r2SCAN+rVV10 predicts that tetragonal KAgS in P4/nmm has a net moment of 0.00 μB/formula unit.

r2SCAN+U predicts that monoclinic Sm2FeMoO6 in P2_1/c (remark: 4f moments left out) has a magnetic moment of 2.0 μB per formula unit.

r2SCAN gives Fe2Sb in I4/mmm a total magnetic moment of 0.00 μB/formula unit.

HSE06 gives monoclinic LuHfTaO6 in Cc a net moment of 0.00 μB/formula unit.

r2SCAN+rVV10 gives Zn2SiO4-III in Pnma a total magnetic moment per formula unit of 0.00 μB.

HLE17 gives tetragonal NpB6 in P4/mmm a net moment m per formula unit of 0.00 μB.

r2SCAN+rVV10 predicts that tetragonal EuOI in P4/nmm has a magnetic moment of 6.0 μB/formula unit.

r2SCAN+U predicts that triclinic LiMn5O6 in P-1 has a net moment of 0.00 μB/formula unit.

PBEsol gives tetragonal BaEu5Ca2Mg4 in I4/mmm (remark: another spin order may be lower) a magnetic moment of 37.18 μB per formula unit.

r2SCAN gives CoIr in P-6m2 a magnetic moment per formula unit of 2.6 μB.

r2SCAN predicts that tetragonal Rb3Pa2H2O5 in I4/mmm has a magnetic moment of 1.00 μB/formula unit.

r2SCAN gives Rb2AgLuF6 in I4/m a net magnetic moment of 0.00 μB/formula unit.

r2SCAN gives orthorhombic VOTe in Pmn2_1 (remark: another spin order may be lower) a total magnetic moment of 1.54 μB/formula unit.

PBEsol gives tetragonal LaTiAl2O6 in P4/mmm (remark: another spin order may be lower) a total magnetic moment of 1.00 μB per formula unit.

rSCAN predicts that tetragonal Ti2FeCo in P4/mmm (remark: doubtful) has a total spin moment per formula unit of 1.03 μB.

r2SCAN+U+rVV10 gives Tl4Mg2FeCl11 in Amm2 a total spin moment per formula unit of 0.00 μB.